First-principles data

Ir
functional: LAK
cell volume V (4 atoms): 58.20 Å³

Rb3CaGe2Cl9 in P-3m1
functional: r²SCAN+rVV10
cell volume V (15 atoms): 434.4 Å³

ordered GaTe0.25Se0.75 in No. 8
functional: r²SCAN+D3(BJ)
cell volume V: 836.8 Å³
number of atoms in the cell: 32

Bi2TlAu2 in No. 12
functional: r²SCAN+rVV10
cell volume V: 268.7 Å³
number of atoms in the cell: 10

Cu3MnTe4 in No. 215
functional: LDA
cell volume V: 182.3 Å³
number of formula units Z: 1
volume per atom: 22.79 Å³

Ni3Au2AgIn2 in Amm2
functional: PBEsol
cell volume V: 243.9 Å³
number of atoms in the cell: 16
volume per atom: 15.24 Å³

Ag4TiMg in No. 65
functional: EAM (force field)
cell volume V: 219.5 Å³
number of formula units Z: 2

Pb3Zr5 in No. 193
functional: LDA
cell volume V (Z = 2): 358.1 Å³

L12 Al3Zr in No. 221
functional: r2SCAN
cell volume V: 68.20 Å³
number of atoms in the cell: 4
volume per atom: 17.05 Å³

Rh5Ti3 in No. 55
functional: r2SCAN
cell volume V: 229.6 Å³
number of atoms in the cell: 16

Co6TaTi5 in No. 65
functional: EAM (force field)
cell volume V (24 atoms): 339.6 Å³

Tl2LaLuS4 in C2/m
functional: PBE
cell volume V: 443.0 Å³
number of atoms in the cell: 16

simple cubic Bi in Pm-3m
functional: r2SCAN
cell volume V (1 atom): 34.50 Å³
volume per atom: 34.50 Å³

SnRb5P3 in No. 14
functional: r²SCAN+rVV10
cell volume V (36 atoms): 1184 Å³

Ta2W3Mo2 in R-3m
functional: PET-OMat-S (machine-learned potential)
cell volume V (hexagonal axes, 21 atoms): 347.2 Å³

SnZnCo2 in No. 225
functional: HSE06
remark: doubtful
cell volume V: 242.8 Å³
number of atoms in the cell: 16
volume per atom: 15.18 Å³

V2TiSb in No. 131
functional: r2SCAN
cell volume V: 128.9 Å³
number of formula units Z: 2
volume per atom: 16.11 Å³

ZrTiBa2O6 in No. 38
functional: PBEsol
cell volume V: 276.2 Å³
number of formula units Z: 2

NbCuK2Se4 in No. 70
functional: r²SCAN+rVV10
cell volume V: 1819 Å³
number of formula units Z: 8
volume per atom: 28.42 Å³

PtDySi3 in No. 107
functional: PBEsol
cell volume V: 170.8 Å³
number of formula units Z: 2

Ni2CaAs2 in No. 139
functional: SCAN
cell volume V: 161.5 Å³
number of formula units Z: 2

Al7P2AsSb4 in No. 160
functional: PBEsol
cell volume V (hexagonal axes): 1075 Å³
number of atoms in the cell: 42

Ni2SiTe4 in No. 12
functional: r²SCAN+rVV10
cell volume V: 672.8 Å³
number of formula units Z: 4

TiSBr in No. 59
functional: rev-vdW-DF2
cell volume V (6 atoms): 127.9 Å³

BeTe in P63mc
functional: r2SCAN
cell volume V: 181.0 Å³
number of atoms in the cell: 8

CuBi5S8 in No. 216
functional: r²SCAN+rVV10
cell volume V: 1477 Å³
number of atoms in the cell: 56
volume per atom: 26.37 Å³

Mn4F15 in No. 1
functional: r²SCAN+U
cell volume V (Z = 1): 235.8 Å³

Pd3Ni2Co2Fe in No. 6
functional: EAM (force field)
cell volume V (Z = 1): 101.8 Å³

Cd2Mg2KP3 in No. 166
functional: r²SCAN0
cell volume V (hexagonal axes): 567.5 Å³
number of formula units Z: 3
volume per atom: 23.64 Å³

Co2NiAg in I4/mmm
functional: PET-OMat-S (machine-learned potential)
cell volume V: 100.5 Å³
number of atoms in the cell: 8

LiYSi in No. 189
functional: PBE
cell volume V: 180.8 Å³
number of formula units Z: 3

ZnBe4C5N10 in No. 5
functional: r²SCANh
cell volume V: 400.0 Å³
number of formula units Z: 2